Computed values

ordered Ba1.5Sr0.5NBr (Pm, no. 6) by DFT (PBEsol) => ρ 5.262 g cm⁻³, avg. NN distance r_NN 2.850 Å, lattice parameter a 6.992 Å, b lattice parameter 4.025 Å, cell length c 8.050 Å, angle β between the conventional lattice vectors a and c 106.8 degrees
YbCuGe (P6_3/mmc, no. 194) by r2SCAN meta-GGA => ρ 8.95 g cm⁻³, E_compound − E_competing phases 16 meV per atom, cohesive energy 3.88 eV/atom, total DOS at the Fermi energy 1.58 per eV per atom; vs lab value: YbCuGe (hexagonal): density = 9.49 g/cm³ (298 K)
MgCoNi2B2 (P6_2, no. 171) by r2SCAN meta-GGA => ρ 6.31 g cm⁻³, cohesive energy 5.03 eV/atom, total DOS at the Fermi energy 0.318 per eV per atom
K2PtP2 (Cmcm, no. 63) by r2SCAN+rVV10 => ρ 4.33 g cm⁻³, E_compound − E_competing phases 29 meV per atom, cohesive energy 3.64 eV/atom